First-principles data

[r2SCAN+rVV10] Tl2HfCl6 (Fm-3m): computed min. direct gap = 4.35 eV, bandgap calculated with spin–orbit coupling (SOC) = 4.23 eV
[r2SCAN+U+rVV10] triclinic V6O5F19 (P1, triclinic): computed min. direct gap = 1.89 eV
[DFT-r2SCAN] monoclinic Sn2OIF (P21/c, monoclinic): computed min. direct gap = 2.57 eV
[DFT-HSE06] rhombohedral NbHS2 (R3m, rhombohedral): computed min. direct gap = 2.75 eV, bandgap calculated with spin–orbit coupling (SOC) = 2.36 eV
[r2SCAN+rVV10] orthorhombic Tl2CeSbS4 (Imma, orthorhombic): computed min. direct gap = 0.19 eV, bandgap calculated with spin–orbit coupling (SOC) = 0.00 eV
[DFT-HSE06] tetragonal MgHg4Te5 (I-4, tetragonal): computed min. direct gap = 0.57 eV
[DFT-r2SCAN] monoclinic LiHP2O6 (C2/c, monoclinic): computed min. direct gap = 6.63 eV
[DFT-HSE06] trigonal Li3HF2 (P3m1, trigonal): computed min. direct gap = 7.00 eV, bandgap calculated with spin–orbit coupling (SOC) = 6.06 eV
[DFT-HSE06] monoclinic Cs3Ce2AcTe6 (C2/m, monoclinic): computed min. direct gap = 2.66 eV
[DFT-HSE06] Ga(OH)2F (P212121): computed min. direct gap = 6.00 eV
[DFT-HSE06] monoclinic Sr5CaSb4 (C2/m, monoclinic): computed min. direct gap = 0.59 eV, bandgap calculated with spin–orbit coupling (SOC) = 0.47 eV, computed direct band gap with SOC = 0.56 eV
[DFT-HSE06] orthorhombic SmV2O6(IO3) (Pbcm, orthorhombic) (remark: 4f levels left out): computed min. direct gap = 3.90 eV, bandgap calculated with spin–orbit coupling (SOC) = 3.85 eV, computed direct band gap with SOC = 3.90 eV
[DFT-HSE06] rhombohedral LaY(BO3)2 (R-3, rhombohedral): computed min. direct gap = 6.84 eV
[DFT-HSE06] Y2VO4(PO4) (I-4m2): computed min. direct gap = 4.67 eV, bandgap calculated with spin–orbit coupling (SOC) = 4.67 eV
[DFT-HSE06] rhombohedral RbLi6NbO6 (R-3m, rhombohedral): computed min. direct gap = 5.54 eV, bandgap calculated with spin–orbit coupling (SOC) = 5.32 eV
[DFT-HSE06] monoclinic Au2SbS2 (C2/m, monoclinic): computed min. direct gap = 1.78 eV
[DFT-HSE06] rhombohedral YAmO4 (R-3m, rhombohedral): computed min. direct gap = 1.32 eV
[DFT-HSE06] tetragonal Ce4US10 (I4/m, tetragonal): computed min. direct gap = 1.53 eV
[r2SCAN+U] orthorhombic Fr2CoO3 (Cmcm, orthorhombic): computed min. direct gap = 1.77 eV, bandgap calculated with spin–orbit coupling (SOC) = 1.76 eV
[DFT-HSE06] triclinic Na4FeAl3O8 (P1, triclinic): computed min. direct gap = 5.12 eV
[DFT-HSE06] monoclinic Rb4PaF10 (C2/m, monoclinic): computed min. direct gap = 3.97 eV, bandgap calculated with spin–orbit coupling (SOC) = 3.91 eV
[DFT-r2SCAN] monoclinic Ga4SiO8 (C2/m, monoclinic): computed min. direct gap = 3.43 eV
[DFT-HSE06] tetragonal ThTiO4 (I41/amd, tetragonal): computed min. direct gap = 5.73 eV, bandgap calculated with spin–orbit coupling (SOC) = 5.41 eV, computed direct band gap with SOC = 5.55 eV
[DFT-HSE06] orthorhombic Cu2HgO3 (Pmmn, orthorhombic): computed min. direct gap = 1.89 eV